Calculated properties

Q: What does DFT (PBEsol) give for InAlSb2 (P-4m2) (on the lattice of GaAlSb2)?
A: The mean distance to the closest neighbouring atom is 2.631 Å and the mean distance between the indium site and the 4 closest atoms is 2.721 Å.